DFT results

r²SCAN+rVV10 gives a (0001)-oriented surface of Ag2HgI2 (space group R-3m) a surface semilocal ionisation energy of 6.29 eV and a surface semilocal electron affinity of 4.94 eV.